Computed values

Crystal, Symmetry, System, Theory, Remark, Result
RaAu₂(SO₄)₄, C2/m, -, r²SCAN, -, average Bader charge of Ra 1.82 e; average Bader charge of Au 1.32 e; average Bader charge of S 4.04 e; average Bader charge of O -1.29 e
InAlGe₂O₇, C2/m, -, r²SCAN, doubtful: it includes the strain energy of another functional's geometry, formation enthalpy -2.17 eV/atom
Ti₃RhN, Cmcm, -, r²SCAN, -, Re(ε) at 633 nm 2.0; imaginary dielectric function ε_2(633 nm) 25
CHP₅O₃, Cc, -, SevenNet-0+D3(BJ) (machine-learned potential), doubtful: it relaxed to a cell whose proportions differ from the given one's by over 8%, bulk modulus 33 GPa
Heusler Ni2MnGe, Fm-3m, -, r²SCAN, -, bulk modulus 174 GPa
V₆CoRu₅, Immm, -, r2SCAN + spin-orbit coupling, -, magnetic anisotropy energy density 0.028 MJ/m³; MAE 0.0040 meV per magnetic atom; magnetic hardness parameter √(K/(μ₀M_s²)) 0.43; theoretical maximum energy product 35 kJ/m³; spin magnetisation 0.43 T
NaMnI₄, C2/m, -, r2SCAN+U+rVV10, -, DOS at E_F 0.41 per eV per atom
K₂NaScBr₆, P2₁/c, -, r2SCAN+rVV10, -, conduction-band effective mass at 12° from the normal to the (001) plane 10 m_0; electron mass parallel to the b-axis 11 m_0; electron effective mass m_e* at 12° from a 20 m_0
SrAg₂SiTe₄, I222, -, GGA-PBEsol, without LO-TO splitting, highest Γ-point phonon frequency 345 1/cm
LaPdAs, P6₃/mmc, negative charge carriers (e⁻), HSE06 + spin-orbit coupling, -, "Seebeck coefficient (1e+19 cm⁻³ doping, 300 K) -10 μV K⁻¹; Seebeck coefficient (1e+20 cm⁻³ doping, 300 K) -17 μV K⁻¹; Seebeck coefficient (1e+21 cm⁻³ doping, 300 K) -37 μV K⁻¹"
Mg2Pt2Zn3, C2/m, -, r²SCAN, -, ⟨V_Bader⟩(Mg) 6.2 Å3; ⟨V_Bader⟩(Pt) 27.9 Å3; ⟨V_Bader⟩(Zn) 15.7 Å3
RuAu3, P-6m2, -, BEEF-vdW, -, formation enthalpy 0.27 eV/atom
PdB₂O₄, I-42d, -, HSE, -, ε_∞ 3.66; real part of the refractive index 1.91; refractive index anisotropy (Δn) 0.036; normal-incidence reflectance below the band gap 0.098; electronic polarizability α_e 7.29 Å³ per formula unit
amorphous In₀.₆₄Si₀.₂Zn₀.₁₆O₁.₅₂, -, -, r2SCAN with HSE06's shift, a learned potential made the glass, n(633 nm) 1.984
Zr₂V₃Ni, R-3m, -, r²SCAN, -, modulus of hydrostatic compression 130 GPa
CsTiTe2, C2/c, "(001) surface, 8.8 Å film", HSE, -, E_vac − E_VBM 5.20 eV